{"formula": "Hf₂TaAlC₂", "sg": "P6₃/mmc", "xc": "r²SCAN", "surface energy γ of the lowest-energy face in its most stable termination [J/m²]": 1.95, "work function of the most stable termination of the lowest-energy surface [eV]": 3.89}
{"formula": "Sr₂Nb₅O₉", "sg": "P4/mmm", "xc": "r²SCAN", "surface energy γ of the lowest-energy face in its most stable termination [J/m²]": 0.92, "work function of the most stable termination of the lowest-energy surface [eV]": 2.99}